monoclinic Y<sub>4</sub>Ni<sub>3</sub>Pd (Pm, No. 6) by r2SCAN meta-GGA -> N_4d(E<sub>F</sub>) of Y in states/(eV·Y atom) 0.89, N_3d(E<sub>F</sub>) of Ni in states/(eV·Ni atom) 0.33, N_4d(E<sub>F</sub>) of Pd in states/(eV·Pd atom) 0.11